When AlFe$_2$Cr in Fm$\bar{3}$m is calculated with PBE (remark: doubtful: the cell isn't fully relaxed), the unit cell volume (16 atoms) is 180.6 Å³.
When CdHg2Se3 in Cmc21 is calculated with HSE06, the unit cell volume (24 atoms) is 704.0 Å³.
When Ni$_9$CrTi$_2$ in P4/mmm is calculated with r²SCAN, the unit cell volume is 135.2 Å³ and the number of atoms in the cell is 12.
We ran SevenNet-0 (machine-learned potential) on AlPtMo$_6$ in P$\bar{4}$m2 and found that its unit cell volume (16 atoms) is 249.7 Å³.